Cu-alloyed Fe3Ga (Cu site fraction 6/15 on the Fe sublattice) was studied in r2SCAN (remark: it fails the test of stability), where its relative volume of formation equals -9.55 %, its heat of formation equals -0.0410 eV/atom and its E_hull (compound itself excluded from the hull) equals 0.0730 eV/atom.
Within r2SCAN, alpha-lithium orthoborate (Li3BO3) is found to have a molar heat capacity at constant volume at 50 K of 6.3 J/(mol K), a molar heat capacity at constant volume at 100 K of 30.1 J/(mol K), a molar heat capacity at constant volume at 200 K of 79.1 J/(mol K), a molar heat capacity at constant volume at 298 K of 110.6 J/(mol K), a molar heat capacity at constant volume at 600 K of 149.8 J/(mol K) and a molar heat capacity at constant volume at 1000 K of 164.5 J/(mol K).
orthorhombic PtRhCr2 (Cmmm) was studied in PBEsol+DMFT (remark: not the ground state), where its Sommerfeld coefficient γ equals 26.216 mJ/(mol K²).
tetragonal Pt3Fe2V (P4/mmm) was studied in r2SCAN, where its energy above hull (E_hull) equals 45 meV atom⁻¹, its cohesive energy (E_coh) equals 5.61 eV per atom, its density of states at the Fermi level equals 0.49 per eV per atom, its bare Sommerfeld coefficient equals 6.90 mJ/(mol K²), its density equals 14.87 g cm⁻³ and its formation energy with SOC equals -0.427 eV per atom.
orthorhombic Zn2Ir2Ti3 (Cmmm) was studied in r2SCAN, where its energy above hull (E_hull) equals 96 meV atom⁻¹, its cohesive energy (E_coh) equals 5.04 eV per atom, its density of states at the Fermi level equals 0.66 per eV per atom, its bare Sommerfeld coefficient equals 10.85 mJ/(mol K²), its density equals 10.51 g cm⁻³ and its formation energy with SOC equals -0.574 eV per atom.
Within r2SCAN, rhombohedral Y6TeO12 (R-3) is found to have a molar heat capacity at constant volume at 50 K of 46 J/(mol K), a molar heat capacity at constant volume at 100 K of 144 J/(mol K), a molar heat capacity at constant volume at 200 K of 294 J/(mol K), a molar heat capacity at constant volume at 298 K of 369 J/(mol K), a molar heat capacity at constant volume at 600 K of 443 J/(mol K) and a molar heat capacity at constant volume at 1000 K of 462 J/(mol K).
Within r2SCAN, monoclinic Pd2CoLa6 (P21/c) is found to have an energy above hull (E_hull) of 38 meV atom⁻¹, a cohesive energy (E_coh) of 4.43 eV per atom, a density of states at the Fermi level of 1.03 per eV per atom, a bare Sommerfeld coefficient of 21.78 mJ/(mol K²) and a density of 6.69 g cm⁻³.
Within r2SCAN, perovskite-type Rh3LaB is found to have a molar heat capacity at constant volume at 50 K of 39.0 J/(mol K), a molar heat capacity at constant volume at 100 K of 76.5 J/(mol K), a molar heat capacity at constant volume at 200 K of 101.5 J/(mol K), a molar heat capacity at constant volume at 298 K of 111.5 J/(mol K), a molar heat capacity at constant volume at 600 K of 121.0 J/(mol K) and a molar heat capacity at constant volume at 1000 K of 123.5 J/(mol K).
Within r2SCAN, IrPd4Zn5 (P4/mmm) is found to have an energy above hull (E_hull) of 11 meV atom⁻¹, a cohesive energy (E_coh) of 3.61 eV per atom, a density of states at the Fermi level of 0.26 per eV per atom, a bare Sommerfeld coefficient of 6.1 mJ/(mol K²), a density of 11.36 g cm⁻³ and a formation energy with SOC of -0.519 eV per atom.
monoclinic FeY2C2 (C2/m) (+3% biaxial strain in the (001) plane, other dimensions held) was studied in PBEsol+DMFT, where its Sommerfeld coefficient γ equals 22.085 mJ/(mol K²).
Within PBEsol+DMFT, 1T-chromium disulfide (CrS2) is found to have a Sommerfeld coefficient γ of 6.609 mJ/(mol K²).
orthorhombic CoTmGe2 (Cmcm) was studied in r2SCAN, where its energy above hull (E_hull) equals 34 meV atom⁻¹, its density of states at the Fermi level equals 0.41 per eV per atom, its bare Sommerfeld coefficient equals 3.84 mJ/(mol K²) and its density equals 9.09 g cm⁻³.